First-principles data

Be (space group P63/mmc), -2.4% uniaxial strain along [0001] by optB88-vdW -> (ρλ)_c 22.00 10⁻¹⁶ Ω m², uniaxial stress (tension positive) -8.584 GPa
AlNaSi (space group P4/nmm) by PBEsol -> (ρλ)_c 582.8 10⁻¹⁶ Ω m²
ordered Hf$_{0.5}$Ti$_{0.5}$N (space group P4/mmm), SL with (m, n) = (1, 1) by r²SCAN -> (ρλ)_c 6.286 10⁻¹⁶ Ω m²
hcp Mg (space group P6$_3$/mmc) by r²SCAN -> (ρλ)_c 9.513 10⁻¹⁶ Ω m²
AlB2-type B$_2$Ti, biaxial ε$_∥$ = -3%, (0001) plane by r²SCAN -> (ρλ)_c 23.13 10⁻¹⁶ Ω m², ΔE vs. the undeformed cell 35.57 meV atom⁻¹, average of the two in-plane principal stresses (tension taken as positive) -23.54 GPa
BaNi2P2 (space group I4/mmm) by r²SCAN -> (ρλ)_c 24.77 10⁻¹⁶ Ω m²
CuIr (space group P4/mmm) by optB86b-vdW -> (ρλ)_c 5.665 10⁻¹⁶ Ω m², isotropic Poisson ratio (VRH) 0.360, polycrystalline longitudinal sound velocity 4.592 km/s, aggregate shear-wave velocity V$_S$ 2.150 km/s, θ$_D$ from elastic constants 304.6 K
Al$_2$Si$_2$Sr (space group P$\bar{3}$m1) by PBEsol -> (ρλ)_c 100.3 10⁻¹⁶ Ω m²
AlB2-type B$_2$Hf by PBEsol -> (ρλ)_c 23.92 10⁻¹⁶ Ω m²
NiRu (space group P4/mmm) by PBE -> (ρλ)_c 4.631 10⁻¹⁶ Ω m²
B1 AsSc, +2.4% (001) biaxial strain, out-of-plane dimension fixed by PBEsol -> (ρλ)_c 39.26 10⁻¹⁶ Ω m², ΔE vs. the undeformed cell 16.08 meV atom⁻¹, average of the two in-plane principal stresses (tension taken as positive) 5.091 GPa
C$_2$HfTaV (space group R3m), with the lattice vectors of TiTaVC$_2$ by PBEsol -> (ρλ)_c 22.23 10⁻¹⁶ Ω m²
GeMoW (space group I$\bar{4}$m2) by PBEsol -> (ρλ)_c 9.163 10⁻¹⁶ Ω m²
C$_2$MoTiV (space group R3m) by r²SCAN -> (ρλ)_c 13.05 10⁻¹⁶ Ω m²
HfN$_3$Ti$_2$ (space group I4/mmm) by r²SCAN (remark: doubtful) -> (ρλ)_c 21.67 10⁻¹⁶ Ω m²
cubic antiperovskite CMgNi$_3$, biaxial ε$_∥$ = -3.6%, (001) plane by r²SCAN+rVV10 -> (ρλ)_c 10.33 10⁻¹⁶ Ω m²
MoTa (space group P4/nmm), SL with (m, n) = (2, 2) by r²SCAN -> (ρλ)_c 8.119 10⁻¹⁶ Ω m²
YAl2Si2 (space group P-3m1) by r²SCAN -> (ρλ)_c 104.4 10⁻¹⁶ Ω m²
rock-salt CTi (space group Fm$\bar{3}$m), biaxial ε$_∥$ = +1.2%, (001) plane by r²SCAN -> (ρλ)_c 23.83 10⁻¹⁶ Ω m², ΔE vs. the undeformed cell 5.168 meV atom⁻¹, average of the two in-plane principal stresses (tension taken as positive) 6.630 GPa
RuWN (space group P4/nmm) by r²SCAN -> (ρλ)_c 18.00 10⁻¹⁶ Ω m²
CaNi2Si2 (space group I4/mmm) by PBEsol -> (ρλ)_c 10.99 10⁻¹⁶ Ω m²
hcp Re (space group P6$_3$/mmc), at 5 GPa by optB88-vdW -> (ρλ)_c 4.446 10⁻¹⁶ Ω m²
Ga$_3$Nb (space group I4/mmm), +1.5% (001) biaxial strain, out-of-plane dimension fixed by PBEsol -> (ρλ)_c 36.57 10⁻¹⁶ Ω m², ΔE vs. the undeformed cell 7.569 meV atom⁻¹, average of the two in-plane principal stresses (tension taken as positive) 5.029 GPa
hexagonal B$_2$Re, uniaxially strained by +1% along [0001] by PBEsol -> (ρλ)_c 6.141 10⁻¹⁶ Ω m², ΔE vs. the undeformed cell 2.846 meV atom⁻¹, uniaxial stress (tension positive) 10.03 GPa